Calculated properties

We ran r²SCAN+rVV10 on Pt2TeSCl4 in No. 1 and found that its unit-cell volume (Z = 1) is 190.4 Å³.